First-principles data

With r²SCAN, we obtain for titanium sulfide (Ti2S) [Pnnm] a spectral width of the hyperbolic regime of 0.00 eV and a mean ε2 over 800–2500 nm (interband only, no Drude term) of 40.

With r²SCAN, we obtain for intermetallic Mg3Ag7Ga2 [I4/mmm] a spectral width of the hyperbolic regime of 0.00 eV and a mean ε2 over 800–2500 nm (interband only, no Drude term) of 28.